Calculated properties

Formula; Symmetry; Method; Remark; Pugh ratio (K/G); Longitudinal sound velocity vL [km s⁻¹]; Transverse wave speed cT [km s⁻¹]; Average sound velocity [km s⁻¹]; TD [K]; κ_min [W/(m·K)]
Sc5NbZn4; P4/mmm, #123; r2SCAN; metallic, and in good metals electrons carry most of the heat; 1.76; 5.48; 3.12; 3.46; 387; 0.92
CoMnTe2; P-4m2, #115; r²SCAN+rVV10; -; 1.26; 2.64; 1.64; 1.81; 183; 0.38
PrZn2; Imma, #74; r2SCAN; metallic, and in good metals electrons carry most of the heat; 2.34; 3.54; 1.85; 2.07; 221; 0.52
BaTa2N4; Cc, #9; r2SCAN; -; 1.93; 3.04; 1.68; 1.88; 208; 0.49
Y2CoGa; Amm2, #38; r2SCAN; metallic, and in good metals electrons carry most of the heat; 2.90; 4.00; 1.95; 2.19; 231; 0.55
PdTiTeO6; P-31c, #163; r2SCAN; -; 2.22; 6.15; 3.26; 3.65; 478; 1.4
Sn3Ge2Te6; R-3m, #166; r²SCAN+rVV10; metallic, and in good metals electrons carry most of the heat; 2.84; 2.94; 1.44; 1.61; 155; 0.34
Y2Pt4GeSi3; P-4m2, #115; r2SCAN; metallic, and in good metals electrons carry most of the heat; 3.90; 4.53; 1.98; 2.24; 257; 0.70